Calculated properties

* InAl2NSb2 [Cm]: OFR2 (remark: doubtful: it includes the strain energy of another functional's geometry) ΔH<sub>f</sub> -0.27 eV per atom
* monolayer Mo<sub>x</sub>W<sub>1−x</sub>Te<sub>2</sub> (x = 0.5) stacked on monolayer MoS<sub>2</sub>: r2SCAN+rVV10 with HSE06 band edges electron barrier from MoS<sub>2</sub> into Mo<sub>0.5</sub>W<sub>0.5</sub>Te<sub>2</sub> 0.470 eV
* La<sub>2</sub>Hf<sub>2</sub>O<sub>7</sub>(110) on a Rh(110) substrate: r2SCAN+rVV10 (remark: an idealized interface; this method failed its lab check) frozen-ion inverse interfacial capacitance 3.9 m²/F, interface contribution to EOT (frozen ions) 1.3 Å
* orthorhombic IrRhNiFe [Pmm2, #25]: DFT (r2SCAN) largest spin magnetic moment in an atom-centered sphere 3.13 μ_B